Computed values

Rb4CuSi2O7 [P-1] / r2SCAN / conventional cell volume: 259.1 Å³ / number of formula units Z: 1
GaAl2Sb3 [Pmn2_1, #31] / PET-OMat-S (machine-learned potential) / unit cell volume (Z = 2): 361.9 Å³ / volume per atom: 30.16 Å³
Ta2CrMn3 [R-3m, #166] / vdW-DF2 / cell volume V (hexagonal axes, Z = 3): 254.0 Å³
beta-molybdenum disilicide [P6_422, #181] / r2SCAN / conventional cell volume (Z = 3): 119.9 Å³
NbS [P-6m2] / r2SCAN+rVV10 / unit cell volume: 31.01 Å³ / number of atoms in the cell: 2
HoTm3O6 [R-3, #148] / PBE / volume of the conventional unit cell (hexagonal axes): 873.0 Å³ / number of formula units Z: 6
NaLiHgTe2 [P-4m2, #115] / AM05 / unit cell volume (5 atoms): 150.5 Å³ / volume per atom: 30.10 Å³
Al7GaN4P4 [Pm, #6] / PET-OMat-S+D3(BJ) (machine-learned potential) / conventional cell volume (16 atoms): 237.0 Å³
Si2GeO6 [C2, #5] / BLYP+D3 / volume of the conventional unit cell: 228.2 Å³ / number of formula units Z: 2
UNi4Pt [R3m, #160] / PBEsol / volume of the conventional unit cell (hexagonal axes): 242.3 Å³ / number of atoms in the cell: 18
CuAgGeS3 [P1, #1] / r2SCAN / volume of the unit cell: 241.4 Å³ / number of formula units Z: 2
GaVBr4 [C2/m] / r2SCAN+U+rVV10 / unit cell volume (48 atoms): 1367 Å³
La2Ni4AsPN2 [Amm2, #38] / r2SCAN / cell volume V: 282.8 Å³ / number of formula units Z: 2 / volume per atom: 14.14 Å³
BaSrZnP2 [Cmc2_1, #36] / HSE06 / unit cell volume: 539.0 Å³ / number of atoms in the cell: 20
Zn2InGaTe4 [Ama2, #40] / r2SCAN+rVV10 / cell volume (32 atoms): 974.1 Å³
ZrPtIn2 [Cmcm, #63] / r2SCAN / cell volume V: 326.4 Å³ / number of formula units Z: 4
HgSbO2I [P2_1/m, #11] / r2SCAN+rVV10 / unit-cell volume (Z = 2): 228.9 Å³ / volume per atom: 22.89 Å³
Ba3ZrO5 [Pnma, #62] / r2SCAN / unit cell volume (Z = 4): 687.6 Å³ / volume per atom: 19.10 Å³
W4Mo3 [I4/mmm, #139] / PBEsol / conventional cell volume (14 atoms): 217.4 Å³
MgTaIr2 [Pmmm, #47] / vdW-DF-C09 / volume of the unit cell (Z = 1): 61.40 Å³
Zn4SSe3 [Pmn21] / PET-OMat-S (machine-learned potential) / volume of the conventional unit cell: 363.8 Å³ / number of atoms in the cell: 16
Ba2CePtO6 [Fm-3m, #225] / r2SCAN / volume of the conventional unit cell (Z = 4): 600.4 Å³
SnSiO4 [Cmmm] / LDA / unit cell volume: 116.1 Å³ / number of formula units Z: 2
Nd2CuTe4 [P21] / r2SCAN+rVV10 / cell volume (Z = 2): 408.0 Å³